Calculated properties

| compound | space group | theory | d ln μ/d ln V of the magnetic moment μ | K [GPa] |
|---|---|---|---|---|
| GdCuSn intermetallic | P6_3mc, #186 | DFT (r2SCAN) | 0.00 | 80.1 |
| VCoNiRh intermetallic | Pmmm, #47 | DFT (r2SCAN) | 2.71 | 214 |
| hafnium zirconium manganese telluride (Hf3Zr3MnTe2) | P-62m, #189 | DFT (r2SCAN) | 2.42 | 112 |
| La2Cu intermetallic | I4/mmm, #139 | DFT (r2SCAN) | 0.55 | 38.5 |
| scandium selenide (Sc5Se4) | I4/m, #87 | DFT (r2SCAN) | 4.22 | 62.7 |